{"formula": "rubidium copper oxide (RbCu3O2)", "sg": "P-3m1, trigonal", "xc": "HSE06 hybrid DFT", "theoretical minimum direct band gap [eV]": 2.82, "theoretical electronic band gap E_g with SOC included [eV]": 2.73}
{"formula": "silver rhodium sulfide (AgRhS2)", "sg": "R-3m, rhombohedral", "xc": "HSE06 hybrid DFT", "theoretical minimum direct band gap [eV]": 2.15, "theoretical electronic band gap E_g with SOC included [eV]": 1.63}